Simulation summary

DFT (r2SCAN) predicts that Ba3Sr4Ge13 (P3) has a cell volume of 541.4 Å³ and a number of atoms in the cell of 20.
DFT (PBEsol) gives Nb2 O10 Ta1 V1 (Pm) a conventional cell volume of 187.2 Å³ and a number of atoms in the cell of 14.
TM predicts that Al1 Ga2 La1 O6 (R-3) has a unit cell volume (hexagonal axes, 30 atoms) of 374.2 Å³.
hybrid DFT (HSE06) gives K3Li4Lu7SnO16 (R3m) a cell volume V (hexagonal axes, 93 atoms) of 1324 Å³.
DFT (r2SCAN) gives Ce2 O27 W9 (R-3) a unit-cell volume (hexagonal axes, 114 atoms) of 1531 Å³.
DFT (PBEsol) gives C3 Si3 Ta5 Ti1 (Cm) a conventional cell volume of 326.5 Å³ and a number of atoms in the cell of 24.
PET-MAD-S 1.6 (machine-learned potential) gives Si1 Ta2 (I4/mcm) a cell volume (Z = 4) of 191.6 Å³.
MACE-MPA-0 (machine-learned potential) gives Ir3 Ru1 (P63/mmc) a unit-cell volume (Z = 2) of 113.8 Å³.
r2SCAN+rVV10 gives NbPtSe4 (P2/m) a cell volume (Z = 1) of 135.7 Å³ and a volume per atom of 22.62 Å³.
DFT (PBEsol) gives Rb4CuAu3O8 (Cm) a cell volume (Z = 2) of 673.8 Å³ and a volume per atom of 21.06 Å³.
HSE06+D3(BJ) gives Pt1 Sn1 Te6 Ti1 (P3m1) a volume of the unit cell (Z = 1) of 235.1 Å³ and a volume per atom of 26.12 Å³.
rev-vdW-DF2 gives HgTe (F-43m) a volume of the conventional unit cell (Z = 4) of 286.5 Å³.
r2SCAN+rVV10 gives C1 La1 Sc1 (Pmmn) a volume of the conventional unit cell of 138.1 Å³, a number of atoms in the cell of 6 and a volume per atom of 23.02 Å³.
DFT (PBEsol) predicts that Ga2 Mg3 Pd4 (P-3m1) has a unit cell volume of 137.4 Å³ and a number of atoms in the cell of 9.
PET-MAD-S 1.6+D3(BJ) (machine-learned potential) gives Be1 Ca1 P2 Se3 Te3 (P1) a volume of the unit cell of 281.0 Å³ and a number of atoms in the cell of 10.
CHGNet 0.3.0 (machine-learned potential) gives O2 V1 (I41/amd) a conventional cell volume of 137.3 Å³ and a number of formula units Z of 4.
DFT (r2SCAN) gives Ca1 Na3 S4 Y1 (P-43m) a cell volume (Z = 1) of 244.7 Å³.
r2SCAN+D4 gives BSeCl (Amm2) a volume of the unit cell (Z = 2) of 147.9 Å³.
r2SCAN+D3(BJ) predicts that ordered Hf0.75Ti0.25S0.5Se1.5 (C2/m) has a volume of the conventional unit cell (24 atoms) of 571.9 Å³.
r2SCAN+rVV10 gives Bi1 Cs1 Sn1 (P63mc) a volume of the unit cell of 256.4 Å³ and a number of formula units Z of 2.
rev-vdW-DF2 predicts that FeTe3 (P21/m) has a conventional cell volume of 197.8 Å³ and a number of atoms in the cell of 8.
DFT (r2SCAN) gives ordered K1.5Rb1.5H2F (C2) a cell volume of 555.0 Å³, a number of atoms in the cell of 24 and a volume per atom of 23.13 Å³.
PET-OMat-S (machine-learned potential) gives Cu2 Mg2 Sr1 (I4/mmm) a conventional cell volume of 223.1 Å³, a number of formula units Z of 2 and a volume per atom of 22.31 Å³.
HISS predicts that Al1 Nb1 Pd2 (P4/mmm) has a unit cell volume (Z = 1) of 59.81 Å³.
HSE06+D3 gives Br4 Si1 (I-43m) (remark: doubtful: two programs disagree under rev-vdW-DF2) a unit cell volume of 434.3 Å³ and a number of formula units Z of 2.
r2SCAN+U gives CoRh3O6 (R3m) a conventional cell volume (hexagonal axes) of 2635 Å³, a number of atoms in the cell of 240 and a volume per atom of 10.98 Å³.
DFT (r2SCAN) gives CuIn3 (P3m1) a conventional cell volume (Z = 3) of 267.4 Å³.
r2SCAN+rVV10 predicts that Rb2Pd3S4 (Fddd) has a unit cell volume of 1729 Å³, a number of atoms in the cell of 72 and a volume per atom of 24.02 Å³.
DFT (PBEsol) predicts that Mo1 Se3 (P21/c) has a unit cell volume of 702.5 Å³ and a number of formula units Z of 8.
SevenNet-0 (machine-learned potential) gives Al3 In1 P1 Sb3 (R3m) a unit-cell volume (hexagonal axes) of 704.4 Å³, a number of formula units Z of 3 and a volume per atom of 29.35 Å³.
DFT (PBE) predicts that C1 N1 Na1 O1 (R3m) has a unit cell volume (hexagonal axes) of 179.3 Å³, a number of formula units Z of 3 and a volume per atom of 14.94 Å³.
HISS predicts that In1 Rh3 (Pm-3m) has a unit-cell volume of 59.07 Å³ and a number of formula units Z of 1.